Q: What does HSE give for O_i–Ti_Hf in monoclinic hafnium oxide (#14)?
A: The net magnetic moment of the defect with charge +2 is 0 Bohr magnetons, the net magnetic moment of the defect with charge +1 is 1 Bohr magnetons, the net magnetic moment of the defect with charge 0 is 0 Bohr magnetons, the net magnetic moment of the defect with charge -2 is 0 Bohr magnetons, the net magnetic moment of the defect with charge -3 is 1 Bohr magnetons and the net magnetic moment of the defect with charge -4 is 2 Bohr magnetons.

Task: estimate the r²SCAN result for triclinic PrB2O4Cl (#2).
Answer: average self-force constant of Pr 168 N/m, average self-force constant of B 654 N/m, average self-force constant of O 411 N/m and average self-force constant of Cl 60 N/m

Task: estimate the r²SCAN result for triclinic Cu3Au3Zn8 (#2).
Answer: calculated electronic band gap Eg with SOC included 0.00 eV

Q: What does r²SCAN give for hexagonal Ba3MgRh2O9 (#194) (calculated at 300 K)?
A: The median phonon MFP for thermal transport is 31 nm, the κ-weighted median phonon speed is 2.6 km/s and the median τph (heat carriers) is 11 ps.

Task: estimate the r²SCAN result for orthorhombic Y2GaSbO7 (#74).
Answer: convex hull distance ΔE_hull 2 meV atom⁻¹, E_coh 5.87 eV per atom, volumetric mass density 6.04 g/cm³ and E_form (SOC) -2.816 eV per atom

Task: estimate the r²SCAN result for rhombohedral LiTi6C5O2 (#160).
Answer: magnetic moment per atom 0.00 Bohr magnetons per atom

Q: What does LDA give for cubic InYScAl (#216) (remark: without LO-TO splitting)?
A: The ω_max(Γ) is 240 cm^-1.

Task: estimate the r²SCAN result for monoclinic ordered Sr1.5Ca0.5CuO3 (#8) (calculated at 300 K).
Answer: κph ∥ a 5.6 W/mK, κL,b 6.7 W/mK and lattice thermal conductivity along the c axis 4.6 W/mK